Simulation summary

With r²SCAN, we obtain for Ti5FeIr4 (P4/mmm) an energy above the convex hull of 38 meV per atom, a cohesive energy per atom of 6.46 eV/atom, a density of states at the Fermi level of 0.77 per eV per atom, a band value of the electronic specific heat coefficient of 18.0 mJ/(mol K²), a density ρ of 12.15 g cm⁻³ and a SOC-corrected formation energy of -0.799 eV/atom.